Simulation summary

When SrAlZn2Si2 (space group P-3m1) is calculated with PET-OMat-S (machine-learned potential), the unit cell volume (Z = 1) is 117.1 Å³ and the volume per atom is 19.51 Å³.

We ran r²SCAN on Nb4 Sc1 (space group C2/m) and found that its unit cell volume is 187.8 Å³, its number of formula units Z is 2 and its volume per atom is 18.78 Å³.

When Ba8 Pt3 Rh1 (space group R3̄m) is calculated with r2SCAN+rVV10, the unit cell volume (hexagonal axes) is 1567 Å³ and the number of atoms in the cell is 36.

When half-Heusler YPdBi (space group F-43m) is calculated with PBEsol, the unit cell volume (Z = 4) is 291.0 Å³ and the volume per atom is 24.25 Å³.